Computed values

Crystal, Space group, Case, Functional, Magnetic moment per atom [μ_B/atom], experiment
LiNiAcF6, P312, -, r²SCAN+U, 0.22, -
KSrGeNbO6, F-43m, -, DFT (r2SCAN), 0.00, -
antiperovskite Co3InN, -, -, r²SCAN+rVV10, 0.64, -
Sr3Nb2O7, P4_2/mnm, -, DFT (r2SCAN), 0.00, -
Cu2TiTe4, I-42m, -, r²SCAN+rVV10, 0.00, -
NpCl2F5, P-1, -, r²SCAN+rVV10, 0.00, -
Li2AcUF8, I-4, -, r²SCAN+U, 0.25, -
YTc2, Pbcm, -, DFT (r2SCAN), 0.00, -
ZrAu, P4/mmm, -, DFT (r2SCAN), 0.00, -
tetragonal perovskite SRO, I4/mcm, "[001] axis strained by +2%, remaining dimensions unchanged", hybrid DFT (HSE06), 0.40, "unstrained SrRuO3 (orthorhombic perovskite, Pnma): saturation moment per atom = 0.28 μB"
KLiCrCl6, C2, -, r²SCAN+U+rVV10, 0.22, -
Ag2CoGeSe4, Pmn21, spins up-up-down-down, rev-vdW-DF2, 0.00, -
LaTiO3, R-3c, -, r²SCAN+U, 0.00, "LaTiO3 (phase not stated): saturation moment per atom = 0.0014 μB (polycrystal, 4.2 K, weak ferromagnet, approximate value)"
WCu, P4/nmm, -, DFT (r2SCAN), 0.00, -
LaIr3, R-3m, -, vdW-DF3-opt2, 0.00, -
La3V4O12, P2_1/m, -, DFT (r2SCAN), 0.00, -